Simulation summary

crystal & symmetry & theory & result \\
\hline
6H-perovskite Ba$_{3}$CoIr$_{2}$O$_{9}$ & - & DFT (r2SCAN) & magnetic moment 7.00 μB per formula unit \\
MnCo$_{2}$Sn & Fm$\bar{3}$m & WC & total magnetic moment 5.02 μB/formula unit \\